{"compound": "Mg3Zn5O8", "space_group": "Pm", "method": "GGA-PBEsol", "cell volume (16 atoms) [Å³]": 189.7}
{"compound": "KCsH2I4", "space_group": "I422", "method": "r²SCAN+D4", "cell volume [Å³]": 616.3, "number of formula units Z": 2}